First-principles data

1. AgLuOSe (I41md, No. 109): MACE-MPA-0+D3(BJ) (machine-learned potential) cell volume 289.6 Å³, number of atoms in the cell 16
2. AgCuSr (P-6m2, No. 187): DFT (r2SCAN) volume of the unit cell (Z = 1) 73.07 Å³
3. GaN (P-6m2): revTPSS unit cell volume (2 atoms) 20.00 Å³
4. strontium orthovanadate (C2, No. 5): PET-OMat-S (machine-learned potential) volume of the unit cell 382.6 Å³, number of atoms in the cell 26
5. MoCu3 (Pm-3m): DFT (r2SCAN) (remark: not the ground state) unit cell volume (4 atoms) 52.07 Å³, volume per atom 13.02 Å³
6. barium orthogermanate (I4/mmm, No. 139): DFT (PBEsol) cell volume (Z = 2) 206.5 Å³
7. GeSn8C (R3m, No. 160): DFT (r2SCAN) cell volume (hexagonal axes, Z = 3) 904.8 Å³, volume per atom 30.16 Å³
8. ZrRu (R-3m, No. 166): DFT (r2SCAN) unit cell volume (hexagonal axes) 104.0 Å³, number of atoms in the cell 6
9. GaInZnTe4 (I-4, No. 82): SevenNet-l3i5 (machine-learned potential) unit-cell volume 465.8 Å³, number of formula units Z 2, volume per atom 33.27 Å³
10. Zr2CaBaO6 (Amm2, No. 38): DFT (PBEsol) unit-cell volume (20 atoms) 286.4 Å³, volume per atom 14.32 Å³
11. VSc2AsO8 (I-4m2, No. 119): hybrid DFT (HSE06) cell volume V (Z = 2) 280.0 Å³
12. Ag4Pt (R-3m, No. 166): DFT (PBEsol) unit cell volume (hexagonal axes) 242.0 Å³, number of formula units Z 3, volume per atom 16.13 Å³
13. Co2RuSi6 (P-3m1, No. 164): SevenNet-l3i5 (machine-learned potential) unit cell volume (Z = 1) 121.1 Å³
14. ReMo (Cmm2, No. 35): DFT (PBE) unit cell volume (Z = 6) 184.9 Å³, volume per atom 15.40 Å³
15. SnNaSb (P63mc, No. 186): DFT (r2SCAN) volume of the unit cell (6 atoms) 191.4 Å³, volume per atom 31.90 Å³
16. Al2PAs (P-4m2, No. 115): DFT (r2SCAN) conventional cell volume 86.72 Å³, number of atoms in the cell 4
17. ZrV4S10 (P-3m1, No. 164): rev-vdW-DF2 unit cell volume (15 atoms) 266.7 Å³, volume per atom 17.78 Å³
18. Pb3GeSSeTe2 (Pmm2): DFT (PBE) unit cell volume 241.9 Å³, number of formula units Z 1
19. Ag3FrS2 (P-3m1, No. 164): DFT (r2SCAN) cell volume 193.7 Å³, number of atoms in the cell 6, volume per atom 32.29 Å³
20. MgZr3Pd4 (Im-3m): DFT (r2SCAN) unit-cell volume 288.8 Å³, number of formula units Z 2
21. GeSiTe3 (R-3, No. 148): hybrid DFT (HSE06) volume of the unit cell (hexagonal axes) 1128 Å³, number of atoms in the cell 30, volume per atom 37.61 Å³
22. Ni2CoTiGe4 (Pm, No. 6): WC unit cell volume (8 atoms) 111.9 Å³, volume per atom 13.98 Å³
23. Cu3Nb (Pm-3m, No. 221): DFT (r2SCAN) unit cell volume 54.49 Å³, number of formula units Z 1
24. cubic aluminum phosphide: DFT (r2SCAN) unit-cell volume (Z = 4) 163.9 Å³